HoFe6Ga6 (#71) by r2SCAN => states at the Fermi level per eV per atom of its element (Ho 5d) 0.37, states at the Fermi level per eV per atom of its element (Fe 3d) 0.48, states at the Fermi level per eV per atom of its element (Ga 4s) 0.024, states at the Fermi level per eV per atom of its element (Ga 4p) 0.26
La3P2Te (#71) by r²SCAN+rVV10 => states at the Fermi level per eV per atom of its element (La 5d) 0.49, states at the Fermi level per eV per atom of its element (La 4f) 0.068, states at the Fermi level per eV per atom of its element (P 3p) 0.063, states at the Fermi level per eV per atom of its element (Te 5s) 0.002, states at the Fermi level per eV per atom of its element (Te 5p) 0.057